DFT results

hexagonal Be-Zn compound Be5Zn (space group P6/mmm, no. 191); vdW-DF-cx; unit cell volume: 55.76 Å³; number of atoms in the cell: 6
tetragonal lutetium cobalt germanide LuCo2Ge2 (space group I4/mmm, no. 139); MACE-MPA-0 (machine-learned potential); unit cell volume (10 atoms): 155.0 Å³
NaAgAl2S4 (space group I-4); r2SCAN; unit cell volume: 351.0 Å³; number of formula units Z: 2
Sc6Al2BO (space group Fm-3m); SCAN; unit cell volume: 729.2 Å³; number of atoms in the cell: 40
monoclinic Mg2Sn2GeO8 (space group C2, no. 5); rigid-ion Morse (force field); unit cell volume (26 atoms): 308.0 Å³; volume per atom: 11.85 Å³
HfZrC (space group C2/m); r2SCAN; unit cell volume (12 atoms): 201.8 Å³
tetragonal titanium gallium nitride TiGaN2 (space group P4/mmm, no. 123); LDA; unit cell volume: 37.70 Å³; number of formula units Z: 1; volume per atom: 9.425 Å³
monoclinic calcium niobium selenide CaNb2Se6 (space group C2/m, no. 12); r2SCAN; unit cell volume: 506.8 Å³; number of atoms in the cell: 18
trigonal potassium molybdenum oxide K3MoO5 (space group P-3m1, no. 164); r2SCAN+U; unit cell volume (Z = 2): 352.6 Å³
orthorhombic Y-Sc-Pd-Cu compound YScPdCu (space group Amm2, no. 38); r2SCAN; unit cell volume: 160.9 Å³; number of atoms in the cell: 8; volume per atom: 20.11 Å³
orthorhombic strontium calcium tin oxide SrCaSn2O6 (space group Amm2, no. 38); MACE-MPA-0 (machine-learned potential); unit cell volume: 264.0 Å³; number of atoms in the cell: 20
tetragonal yttrium ruthenium iridium silicide YRuIrSi2 (space group I-4m2, no. 119); r2SCAN; unit cell volume: 164.5 Å³; number of atoms in the cell: 10
rhombohedral rubidium silver rhodium fluoride RbAg2RhF6 (space group R-3, no. 148); r2SCAN; unit cell volume (hexagonal axes): 495.1 Å³; number of atoms in the cell: 30
tetragonal K-Ag-Bi compound KAgBi3 (space group I4mm, no. 107); r2SCAN; unit cell volume: 335.8 Å³; number of atoms in the cell: 10; volume per atom: 33.58 Å³
PrH2 (space group Fm-3m); r2SCAN; unit cell volume (12 atoms): 171.6 Å³
orthorhombic SnSi2CGe2 (space group Imm2, no. 44); LDA; unit cell volume (12 atoms): 220.2 Å³; volume per atom: 18.35 Å³
1T-PtS2 (space group P-3m1); optB86b-vdW; unit cell volume: 54.78 Å³; number of formula units Z: 1; volume per atom: 18.26 Å³
orthorhombic Sc-Ir compound Sc3Ir (space group Pnma, no. 62); r2SCAN; unit cell volume: 342.2 Å³; number of formula units Z: 4
rhombohedral TiCoGe2Si2 (space group R3m, no. 160); PBEsol; unit cell volume (hexagonal axes): 272.3 Å³; number of atoms in the cell: 18
CdMoF6 (space group P63/mmc); PBEsol; unit cell volume (16 atoms): 268.6 Å³
rhombohedral magnesium zirconium trioxide (MgZrO3) (space group R-3c, no. 167); rigid-ion Morse (force field); unit cell volume (hexagonal axes): 362.5 Å³; number of atoms in the cell: 30; volume per atom: 12.08 Å³
monoclinic manganese chromium oxide Mn5CrO8 (space group C2/m, no. 12); r2SCAN+U; unit cell volume: 311.1 Å³; number of formula units Z: 2
tetragonal rubidium triiodide (RbI3) (space group I4/mmm, no. 139); LDA (remark: doubtful: it relaxed to a cell whose proportions differ from the given one's by over 8%); unit cell volume: 303.9 Å³; number of atoms in the cell: 8; volume per atom: 37.99 Å³
hexagonal Co-Cu compound CoCu2 (space group P-6m2, no. 187); PET-OMat-S (machine-learned potential); unit cell volume: 68.93 Å³; number of formula units Z: 2